Computed values

LaNpO4(OH)2 (P-1)
functional: r2SCAN
La-site Vzz: -12.7 ×10²¹ V/m²
(Vxx − Vyy)/Vzz at the La site: 0.86
size of the La NMR quadrupolar coupling CQ: 63.1 MHz
frequency of the uppermost La NQR line: 12.4 MHz
Np-site Vzz: -65.3 ×10²¹ V/m²
(Vxx − Vyy)/Vzz at the Np site: 0.37

ordered RbTe0.5S0.5 (Pnma)
functional: r2SCAN+rVV10
S-site Vzz: 16.4 ×10²¹ V/m²
(Vxx − Vyy)/Vzz at the S site: 0.42
size of the S NMR quadrupolar coupling CQ: 27.4 MHz
frequency of the uppermost S NQR line: 14.1 MHz

NaCu4S4 (P-3m1)
functional: r2SCAN
Na-site Vzz: -0.32 ×10²¹ V/m²
(Vxx − Vyy)/Vzz at the Na site: 0.00
size of the Na NMR quadrupolar coupling CQ: 0.807 MHz
frequency of the uppermost Na NQR line: 0.403 MHz

K6TcP4 (P6_3mc)
functional: r2SCAN+rVV10
Tc-site Vzz: -0.52 ×10²¹ V/m²
(Vxx − Vyy)/Vzz at the Tc site: 0.00
size of the Tc NMR quadrupolar coupling CQ: 1.64 MHz
frequency of the uppermost Tc NQR line: 0.273 MHz

YTaGe (I4/mmm)
functional: r2SCAN
Y-site Vzz: -3.30 ×10²¹ V/m²
(Vxx − Vyy)/Vzz at the Y site: 0.00
Ta-site Vzz: 8.22 ×10²¹ V/m²
(Vxx − Vyy)/Vzz at the Ta site: 0.68
size of the Ta NMR quadrupolar coupling CQ: 630 MHz
frequency of the uppermost Ta NQR line: 128 MHz

HfAs8O18 (C2/c)
functional: r2SCAN
Hf-site Vzz: -12.8 ×10²¹ V/m²
(Vxx − Vyy)/Vzz at the Hf site: 0.16
size of the Hf NMR quadrupolar coupling CQ: 1045 MHz
frequency of the uppermost Hf NQR line: 223 MHz

Ti3NbO8 (C2/m)
functional: r2SCAN+U
Nb-site Vzz: 5.08 ×10²¹ V/m²
(Vxx − Vyy)/Vzz at the Nb site: 0.17
size of the Nb NMR quadrupolar coupling CQ: 39.3 MHz
frequency of the uppermost Nb NQR line: 6.54 MHz

Sc2IrGe (P2_1/m)
functional: r2SCAN
Ge-site Vzz: 14.2 ×10²¹ V/m²
(Vxx − Vyy)/Vzz at the Ge site: 0.08
size of the Ge NMR quadrupolar coupling CQ: 67.3 MHz
frequency of the uppermost Ge NQR line: 11.2 MHz

Cs2WBrF6 (C2/m)
functional: r2SCAN+U
Br-site Vzz: -4.49 ×10²¹ V/m²
(Vxx − Vyy)/Vzz at the Br site: 0.36
size of the Br NMR quadrupolar coupling CQ: 33.5 MHz
frequency of the uppermost Br NQR line: 17.1 MHz

Ba4MgSb3O12 (Im-3m)
functional: r2SCAN
Ba-site Vzz: -3.06 ×10²¹ V/m²
(Vxx − Vyy)/Vzz at the Ba site: 0.00
size of the Ba NMR quadrupolar coupling CQ: 17.4 MHz
frequency of the uppermost Ba NQR line: 8.72 MHz
Mg-site Vzz: 0.00 ×10²¹ V/m²
Sb-site Vzz: -19.0 ×10²¹ V/m²

ZrFeZn2 (Cmcm)
functional: r2SCAN
Zr-site Vzz: 1.28 ×10²¹ V/m²
(Vxx − Vyy)/Vzz at the Zr site: 0.85
size of the Zr NMR quadrupolar coupling CQ: 5.45 MHz
frequency of the uppermost Zr NQR line: 1.48 MHz
Fe-site Vzz: 3.41 ×10²¹ V/m²
(Vxx − Vyy)/Vzz at the Fe site: 0.74

CaU(PO4)2 (Pnma)
functional: r2SCAN+U
Ca-site Vzz: 2.08 ×10²¹ V/m²
(Vxx − Vyy)/Vzz at the Ca site: 0.35
size of the Ca NMR quadrupolar coupling CQ: 2.06 MHz
frequency of the uppermost Ca NQR line: 0.435 MHz

ZrFeCoSi2 (I-4m2)
functional: r2SCAN
Zr-site Vzz: -4.09 ×10²¹ V/m²
(Vxx − Vyy)/Vzz at the Zr site: 0.00
size of the Zr NMR quadrupolar coupling CQ: 17.4 MHz
frequency of the uppermost Zr NQR line: 5.22 MHz
Fe-site Vzz: 0.73 ×10²¹ V/m²
(Vxx − Vyy)/Vzz at the Fe site: 0.00

La2NbIr4Si3 (P-4m2)
functional: r2SCAN
La-site Vzz: 8.28 ×10²¹ V/m²
(Vxx − Vyy)/Vzz at the La site: 0.35
size of the La NMR quadrupolar coupling CQ: 41.2 MHz
frequency of the uppermost La NQR line: 8.72 MHz
Nb-site Vzz: 5.38 ×10²¹ V/m²
(Vxx − Vyy)/Vzz at the Nb site: 0.00

C14H12BClN2O2 (C2/m)
functional: r2SCAN+rVV10
B-site Vzz: 2.99 ×10²¹ V/m²
(Vxx − Vyy)/Vzz at the B site: 0.34
size of the B NMR quadrupolar coupling CQ: 2.93 MHz
frequency of the uppermost B NQR line: 1.49 MHz
O-site Vzz: 9.45 ×10²¹ V/m²
(Vxx − Vyy)/Vzz at the O site: 0.11

Mg3ZnGa (C2/m)
functional: r2SCAN
Zn-site Vzz: 2.07 ×10²¹ V/m²
(Vxx − Vyy)/Vzz at the Zn site: 0.79
size of the Zn NMR quadrupolar coupling CQ: 6.11 MHz
frequency of the uppermost Zn NQR line: 1.67 MHz
Ga-site Vzz: -2.89 ×10²¹ V/m²
(Vxx − Vyy)/Vzz at the Ga site: 0.67

Ta3Al2 (P4132)
functional: r2SCAN
Ta-site Vzz: 12.0 ×10²¹ V/m²
(Vxx − Vyy)/Vzz at the Ta site: 0.68
size of the Ta NMR quadrupolar coupling CQ: 923 MHz
frequency of the uppermost Ta NQR line: 188 MHz
Al-site Vzz: -1.01 ×10²¹ V/m²
(Vxx − Vyy)/Vzz at the Al site: 0.00

Ca3TeSe2 (P-3m1)
functional: r2SCAN+rVV10
Te-site Vzz: 5.82 ×10²¹ V/m²
(Vxx − Vyy)/Vzz at the Te site: 0.00
Se-site Vzz: -1.63 ×10²¹ V/m²
(Vxx − Vyy)/Vzz at the Se site: 0.00

La3Sc2 (R-3m)
functional: r2SCAN
Sc-site Vzz: 1.93 ×10²¹ V/m²
(Vxx − Vyy)/Vzz at the Sc site: 0.02
size of the Sc NMR quadrupolar coupling CQ: 10.3 MHz
frequency of the uppermost Sc NQR line: 2.20 MHz

ZnCr2SnO6 (R3)
functional: r2SCAN+U
Zn-site Vzz: 4.81 ×10²¹ V/m²
(Vxx − Vyy)/Vzz at the Zn site: 0.00
size of the Zn NMR quadrupolar coupling CQ: 14.2 MHz
frequency of the uppermost Zn NQR line: 4.25 MHz
Sn-site Vzz: 6.28 ×10²¹ V/m²
(Vxx − Vyy)/Vzz at the Sn site: 0.00

CsAuPo (Pmma)
functional: r2SCAN+rVV10
Cs-site Vzz: 6.54 ×10²¹ V/m²
(Vxx − Vyy)/Vzz at the Cs site: 0.78
size of the Cs NMR quadrupolar coupling CQ: 0.542 MHz
frequency of the uppermost Cs NQR line: 0.109 MHz
Po-site Vzz: -80.4 ×10²¹ V/m²
(Vxx − Vyy)/Vzz at the Po site: 0.77

ZrCoNi4 (F-43m)
functional: r2SCAN
Zr-site Vzz: 0.00 ×10²¹ V/m²
Co-site Vzz: 0.00 ×10²¹ V/m²
Ni-site Vzz: -1.13 ×10²¹ V/m²
(Vxx − Vyy)/Vzz at the Ni site: 0.00
size of the Ni NMR quadrupolar coupling CQ: 4.44 MHz
frequency of the uppermost Ni NQR line: 2.22 MHz

MoCrAs2 (Imm2)
functional: r2SCAN
Mo-site Vzz: -1.90 ×10²¹ V/m²
(Vxx − Vyy)/Vzz at the Mo site: 0.82
size of the Mo NMR quadrupolar coupling CQ: 1.01 MHz
frequency of the uppermost Mo NQR line: 0.276 MHz
Cr-site Vzz: -1.12 ×10²¹ V/m²
(Vxx − Vyy)/Vzz at the Cr site: 0.81

SrNiAs2 (Cmcm)
functional: r2SCAN
Sr-site Vzz: -0.58 ×10²¹ V/m²
(Vxx − Vyy)/Vzz at the Sr site: 0.03
size of the Sr NMR quadrupolar coupling CQ: 4.26 MHz
frequency of the uppermost Sr NQR line: 0.710 MHz
Ni-site Vzz: 1.81 ×10²¹ V/m²
(Vxx − Vyy)/Vzz at the Ni site: 0.15

ScCoSb (P-62m)
functional: r2SCAN
Sc-site Vzz: 0.08 ×10²¹ V/m²
(Vxx − Vyy)/Vzz at the Sc site: 0.57
size of the Sc NMR quadrupolar coupling CQ: 0.409 MHz
frequency of the uppermost Sc NQR line: 0.085 MHz
Co-site Vzz: 1.04 ×10²¹ V/m²
(Vxx − Vyy)/Vzz at the Co site: 0.13

C4H8Br4STe (P-1)
functional: r2SCAN+rVV10
Te-site Vzz: 7.65 ×10²¹ V/m²
(Vxx − Vyy)/Vzz at the Te site: 0.84
S-site Vzz: -15.1 ×10²¹ V/m²
(Vxx − Vyy)/Vzz at the S site: 0.90
size of the S NMR quadrupolar coupling CQ: 25.3 MHz
frequency of the uppermost S NQR line: 14.3 MHz

Tl5ScSe4 (C2/m)
functional: r2SCAN+rVV10
Sc-site Vzz: 0.63 ×10²¹ V/m²
(Vxx − Vyy)/Vzz at the Sc site: 0.00
size of the Sc NMR quadrupolar coupling CQ: 3.36 MHz
frequency of the uppermost Sc NQR line: 0.720 MHz

CsNiThSe3 (P-1)
functional: r2SCAN+rVV10
Cs-site Vzz: -6.78 ×10²¹ V/m²
(Vxx − Vyy)/Vzz at the Cs site: 0.51
size of the Cs NMR quadrupolar coupling CQ: 0.562 MHz
frequency of the uppermost Cs NQR line: 0.117 MHz
Ni-site Vzz: 5.18 ×10²¹ V/m²
(Vxx − Vyy)/Vzz at the Ni site: 0.31

V3Rh4Zn (Pmma)
functional: r2SCAN
Zn-site Vzz: -1.43 ×10²¹ V/m²
(Vxx − Vyy)/Vzz at the Zn site: 0.12
size of the Zn NMR quadrupolar coupling CQ: 4.22 MHz
frequency of the uppermost Zn NQR line: 1.26 MHz

Au5InGe (P4/mmm)
functional: r2SCAN
In-site Vzz: -3.72 ×10²¹ V/m²
(Vxx − Vyy)/Vzz at the In site: 0.00
size of the In NMR quadrupolar coupling CQ: 69.4 MHz
frequency of the uppermost In NQR line: 11.6 MHz
Ge-site Vzz: 6.76 ×10²¹ V/m²
(Vxx − Vyy)/Vzz at the Ge site: 0.00

ordered Ta0.5Nb0.5Fe (P4/mmm)
functional: r2SCAN
Ta-site Vzz: 0.52 ×10²¹ V/m²
(Vxx − Vyy)/Vzz at the Ta site: 0.00
size of the Ta NMR quadrupolar coupling CQ: 40.0 MHz
frequency of the uppermost Ta NQR line: 8.57 MHz
Nb-site Vzz: -0.21 ×10²¹ V/m²
(Vxx − Vyy)/Vzz at the Nb site: 0.00

Sr3In2F12 (P4/mbm)
functional: r2SCAN
In-site Vzz: -4.94 ×10²¹ V/m²
(Vxx − Vyy)/Vzz at the In site: 0.65
size of the In NMR quadrupolar coupling CQ: 92.2 MHz
frequency of the uppermost In NQR line: 14.8 MHz